DFT results

compound & space group & functional & remark & result \\
\hline
Hg3ZnSTeSe2 & Amm2 & PET-OMAD-S (machine-learned potential) & - & cell volume 441.4 Å³; number of atoms in the cell 16 \\
Zr2Pt2GaBi & I-42d & PET-OMat-S (machine-learned potential) & - & unit cell volume 520.5 Å³; number of atoms in the cell 24 \\
CsLaTeS & P1 & DFT (PBEsol) & - & volume of the conventional unit cell (Z = 3) 440.2 Å³ \\
Hg₃Zn₂STe₄ & R3m & r2SCAN meta-GGA & - & conventional cell volume (hexagonal axes) 923.7 Å³; number of formula units Z 3 \\
cotunnite-type lead bromide & - & r2SCANh & - & volume of the conventional unit cell (12 atoms) 378.5 Å³ \\
Mo3N2 & Fddd & vdW-DF-cx & - & volume of the conventional unit cell (Z = 16) 882.4 Å³ \\
Mn₃Co & P4/mmm & DFT (PBEsol) & doubtful & unit cell volume 44.28 Å³; number of atoms in the cell 4 \\
ordered SnS₀.₂Se₀.₄Te₀.₄ & Imm2 & DFT-LDA & - & unit-cell volume 544.6 Å³; number of atoms in the cell 20 \\
Al₄NAsSb₂ & R3m & r2SCAN meta-GGA & - & unit cell volume (hexagonal axes) 544.0 Å³; number of atoms in the cell 24 \\
CsAuSn₂Sb & I4mm & r2SCAN meta-GGA & - & volume of the conventional unit cell 303.2 Å³; number of atoms in the cell 10; volume per atom 30.32 Å³ \\
Ni₄Ag₅Cu & P4/mmm & EAM (force field) & - & conventional cell volume (Z = 1) 146.2 Å³; volume per atom 14.62 Å³ \\
vacancy-ordered double perovskite cesium tellurium bromide & - & BEEF-vdW & - & conventional cell volume 1502 Å³; number of atoms in the cell 36 \\
Dy2Te5O13 & P-1 & r2SCAN+rVV10 & - & conventional cell volume 600.8 Å³; number of formula units Z 2 \\
CsAgGa₂Cl₈ & P3̄ & r2SCAN+rVV10 & - & cell volume (12 atoms) 324.8 Å³; volume per atom 27.07 Å³ \\
KLi₂BaTe₄ & I4mm & r2SCAN meta-GGA & - & volume of the conventional unit cell (16 atoms) 505.3 Å³ \\
Y₃RuZn₃Ge₂ & P6̄2m & PET-MAD-S 1.6 (machine-learned potential) & - & volume of the conventional unit cell (Z = 1) 175.0 Å³ \\
NdNiGa₄ & Cmcm & r2SCAN meta-GGA & - & cell volume V (24 atoms) 421.7 Å³ \\
Rb₂BeSiTe₂Se₂ & C2/c & r2SCAN+rVV10 & - & cell volume V (32 atoms) 1030 Å³; volume per atom 32.18 Å³ \\
Co2NiSi & F-43m & r2SCAN meta-GGA & - & unit cell volume 172.3 Å³; number of formula units Z 4; volume per atom 10.77 Å³ \\
calcium chromate(V) & C2/c & DFT (PBEsol) & - & cell volume 638.6 Å³; number of atoms in the cell 52 \\
Si₃B₄ & C2/m & r2SCAN meta-GGA & - & cell volume V (Z = 12) 1060 Å³; volume per atom 12.62 Å³ \\
NiRu & P4/mmm & revPBE & - & unit cell volume 25.14 Å³; number of atoms in the cell 2 \\
Nd₃Dy(BO₃)₄ & Pm & r2SCAN meta-GGA & - & unit cell volume (Z = 1) 229.2 Å³ \\
tetragonal dimanganese boride & I4/mcm & r2SCAN meta-GGA & - & volume of the conventional unit cell (12 atoms) 110.3 Å³; volume per atom 9.190 Å³ \\
Cs₂MgPdF₆ & I4/mmm & r2SCAN+rVV10 & - & unit cell volume (Z = 2) 332.2 Å³; volume per atom 16.61 Å³ \\
AgMnZrS₄ & Imma & MACE-MPA-0 (machine-learned potential) & not the ground state & cell volume (28 atoms) 593.5 Å³ \\
InAl₂P₃ & P3m1 & DFT-LDA & - & unit cell volume (6 atoms) 129.8 Å³ \\
CrB-type YGe & Cmcm & r2SCAN meta-GGA & - & unit cell volume 181.8 Å³; number of formula units Z 4; volume per atom 22.73 Å³ \\
Sr₂Ag & I4/mmm & DFT-LDA & - & unit cell volume 202.7 Å³; number of atoms in the cell 6 \\
Lu₆AsS₄ & Cmcm & r2SCAN meta-GGA & - & unit-cell volume (44 atoms) 903.9 Å³ \\
La₆Rh₃Te & P2₁/m & r2SCAN meta-GGA & - & unit cell volume (Z = 2) 614.2 Å³ \\
Mo3Co3Ge2Si2 & Pm & r2SCAN meta-GGA & - & unit-cell volume 139.1 Å³; number of formula units Z 1 \\